Simulation summary

According to r²SCAN+rVV10, Ba4N2F (R-3m) has a shear modulus G of 7.2 GPa, an elastic modulus (E) of 19.9 GPa, a Poisson's ratio of 0.39, a density ρ of 5.12 g/cc, a bulk modulus of 29.6 GPa and a universal anisotropy index A^U of 30.